Computed values

## MnAg3S4 (I-42m, tetragonal), (100) facet, 14.0 Å thick
HSE results
net spin moment: 0.25 μB/atom